tetragonal Al$_2$InAs$_2$Sb (space group #119) / RPBE / electron band mass 0.05 mₑ
trigonal ScIn$_2$N$_3$ (space group #164) / PBE / electron band mass 0.14 mₑ
α-boron / r2SCAN (remark: doubtful) / electron band mass 0.74 mₑ [measured: B (β-rhombohedral, R-3m): electron mass 4.5 m_e]
hexagonal lithium arsenide (Li$_3$As) (space group #194), in the Li$_3$P lattice / PBEsol / electron band mass 0.26 mₑ
orthorhombic B$_2$NP (space group #38) / PBE+D3 / electron band mass 0.60 mₑ
orthorhombic cesium peroxide (Cs$_2$O$_2$) (space group #71) / r²SCAN+rVV10 / electron band mass 0.60 mₑ
ThHfTe4I4 (space group C2) / r²SCAN+rVV10 / electron band mass 0.46 mₑ
tetragonal TiHfSi$_2$O$_8$ (space group #119), (001) in-plane biaxial strain of -1.2% / PBEsol (remark: doubtful) / electron band mass 3.14 mₑ
monoclinic TiMg$_2$SiO$_6$ (space group #8) / PBE (remark: doubtful) / electron band mass 2.55 mₑ
rock salt strontium sulfide, [001], [110] shear strain component = +1.5% / GLLB-SC (remark: doubtful) / electron band mass 0.44 mₑ
wurtzite-derived beryllium silicon nitride / r2SCAN / electron band mass 0.49 mₑ
Sn2GeSi3N8 (space group Pm), +2.25% shear strain between [010] and [100] / PBE / electron band mass 0.32 mₑ
rhombohedral InScN$_2$ (space group #160), pressurized to 2.5 GPa / LDA / electron band mass 0.21 mₑ
calcite-type zinc carbonate / GLLB-SC / electron band mass 0.71 mₑ
strontiofluorite (strontium fluoride), (110) in-plane biaxial strain of -1.5% / r2SCAN / electron band mass 0.52 mₑ
trigonal SnZnAcH (space group #156) / r2SCAN / electron band mass 0.44 mₑ
rhombohedral sodium azide, ε = +3% along [11$\bar{2}$0], all other strain components zero / r2SCAN / electron band mass 1.46 mₑ
zinc blende ZnS (space group #216), ε$_{biax}$ = +1.6% in the (001) plane, all other strains zero / revPBE+D3(BJ) / electron band mass 0.18 mₑ [measured: unstrained ZnS (cubic, F-43m): electron mass 0.34 m_e]
trigonal ScLuK$_2$S$_4$ (space group #164) / r2SCAN / electron band mass 1.02 mₑ
cubic perovskite CsHgF3 (space group Pm-3m), at 2.5 GPa / WC / electron band mass 0.35 mₑ
rhombohedral AlScN$_2$ (space group #160) / LAK (remark: doubtful: the k-points may have missed a band edge, or a crossing of bands) / electron band mass 1.60 mₑ
CsCd4As2I3 (space group C2) / r²SCAN+rVV10 / electron band mass 0.12 mₑ
α-germanium telluride, (0001) in-plane biaxial strain of -2% / r2SCAN / electron band mass 0.31 mₑ
rhombohedral zinc silicon nitride (ZnSiN$_2$) (space group #160), (0001) in-plane biaxial strain of +0.75% / PBEsol+D3(BJ) / electron band mass 0.21 mₑ